Calculations on AuB₅Rh₈ (space group C2/m) with r²SCAN yield a Re(ε) at 633 nm of -3.7 and an ε2 at 633 nm of 16.
Calculations on V(100) on TiN(100) with r2SCAN+rVV10 yield a work of separation per unit area of 4.82 J m-2, a shortest interatomic distance across the interface of 1.95 angstrom and a contact potential difference of 1.02 eV.